| formula | symmetry | case | method | remark | result |
|---|---|---|---|---|---|
| K2Pa2Se5 | Cmce | - | r2SCAN+rVV10 | - | field gradient Vzz (K) -1.45 ×10²¹ V/m²; field gradient's asymmetry (K) 0.84; quadrupole coupling size (K) 2.11 MHz; highest NQR line (K) 1.17 MHz |
| InAlPSb | P222₁ | - | MACE-MPA-0 (machine-learned potential) | - | formation energy -0.23 eV per atom |
| Sr₂LaGaO₅ | Fmmm | V_Sr defect, at (0.25, 0.25, 0.25), Wyckoff 8f, defect E_form minimized over allowed chemical potentials | r2SCAN with HSE06 band edges | further charges may be stable | formation energy with Fermi level in mid gap -0.39 eV |
| KAu(SO₄)₂ | C2/c | hole carriers | r2SCAN+SOC | The holes are so heavy that they may hop rather than move in bands, which the calculation assumes | highest power factor over relaxation time (300 K) 11 ×10¹⁰ W/(m K² s); highest power factor over relaxation time (600 K) 13 ×10¹⁰ W/(m K² s); highest power factor over relaxation time (900 K) 13 ×10¹⁰ W/(m K² s) |
| LaMg₁₁ | I4₁/amd | - | DFT (r2SCAN) | - | interband ε2 (3 eV) 7.0; interband ε2 (5 eV) 1.1 |
| La₂ReO₅ | I4/m | hole carriers | r2SCAN+SOC | The undoped crystal's own electrons and holes change the coefficient by 10 μV/K or more up to 10¹⁹ per cm³ at 900 K, and the second set's often at heavier doping and lower temperature too. Those values hang on the gap, and on giving electrons and holes the same relaxation time. r2SCAN usually makes a gap too narrow. HSE06 gives these bands a gap of 1.98 eV | Seebeck coefficient at 300 K (doping 1e+18 per cm³) 753 μV/K; Seebeck coefficient at 300 K (doping 1e+19 per cm³) 554 μV/K; Seebeck coefficient at 300 K (doping 1e+20 per cm³) 355 μV/K; Seebeck coefficient at 300 K (doping 1e+21 per cm³) 148 μV/K |
| AgInF5 | Immm | - | DFT (r2SCAN) | - | field gradient Vzz (Ag) 16.4 ×10²¹ V/m²; field gradient's asymmetry (Ag) 0.38; field gradient Vzz (In) -5.27 ×10²¹ V/m²; field gradient's asymmetry (In) 0.87; quadrupole coupling size (In) 98.4 MHz; highest NQR line (In) 15.4 MHz |
| zirconium silicon telluride | P4/nmm | - | r2SCAN+rVV10 | - | percent change of axes for 1 percent of volume (a) 0.03; percent change of axes for 1 percent of volume (c) 0.95 |
| Zr₂Ta₃Ru | P6₃/mmc | - | DFT (r2SCAN) | - | field gradient Vzz (Zr) -3.60 ×10²¹ V/m²; field gradient's asymmetry (Zr) 0.00; quadrupole coupling size (Zr) 15.3 MHz; highest NQR line (Zr) 4.60 MHz; field gradient Vzz (Ta) -9.46 ×10²¹ V/m²; field gradient's asymmetry (Ta) 0.31 |
| WTiSe3Te | P3m1 | -4.5% biaxial strain in the (0001) plane, other dimensions held | optB88-vdW | - | density of states within about 0.4 eV of the Fermi level 0.448 states/eV per atom |
| RbSb₂Po₄ | P1̄ | V_Rb defect, growth conditions giving the lowest defect formation energy | r2SCAN+rVV10 with HSE06 band edges | - | formation energy with Fermi level in mid gap 0.42 eV |
| BaSn₂O₃ | C2/m | - | r2SCAN+rVV10 | - | layer ionisation energy 5.66 eV; layer electron affinity 3.17 eV; layer thickness between outermost nuclei 5.50 Å; layer spacing in the crystal 7.74 Å; shortest contact between layers 3.21 Å |
| Hf₀.₅₃Si₀.₄₇Ox glass | - | - | DFT (r2SCAN) | a learned potential made the glass | static dielectric constant 10.946 |
| Hf3TiO8 | I-42m | - | r2SCAN shifted to the HSE06 gap | - | refractive index at long wavelengths 2.14; electronic permittivity 4.59; refractive index at 589 nm 2.18; birefringence at long wavelengths 0.104; birefringence at 589 nm 0.113; Abbe number 41 |
| V3Ru | Fm-3m | - | DFT (r2SCAN) | - | absorption of a small sphere in water (400 to 700 nm) 9.2 μm²/μm³; absorption of a small sphere in water (700 to 1350 nm) 3.1 μm²/μm³ |
| SC16 gallium arsenide | - | ε_biax = +2.25% in the (111) plane, all other strains zero | bond-order (force field) | - | lowest optical phonon at the zone centre (negative if imaginary) 86.63 cm⁻¹ |